{"compound": "Ir3 V1 Zr2", "space_group": "P6₃/mmc, No. 194", "method": "r2SCAN", "ΔHf [eV per atom]": -0.86}
{"compound": "PtC10N2H10Cl2", "space_group": "P-1", "method": "r2SCAN+rVV10 shifted to the HSE06 gap", "optical absorption edge at 1 μm⁻¹ (direct transitions only) [eV]": 3.88, "calculated absorption onset relative to the band gap [eV]": 0.26, "optical absorption edge at 10 μm⁻¹ (direct transitions only) [eV]": 4.15, "direct optical absorption coefficient α at λ = 589 nm [per μm]": 0.00, "maximum theoretical PV efficiency for a 0.5-micrometer-thick absorber (direct absorption only) [%]": 0.3}
{"compound": "La1 Ni2 P1 Sn1", "space_group": "P4/nmm, No. 129", "system": "(100) slab, thickness t = 6.4 Å", "method": "HSEsol", "work function [eV]": 3.52}
{"compound": "Na6 P4 W1", "space_group": "P6₃mc, No. 186", "method": "r2SCAN", "remark": "signs depend on the cell's orientation", "SHG coefficient d33 [pm/V]": 62.5, "SHG coefficient d31 [pm/V]": 3.37}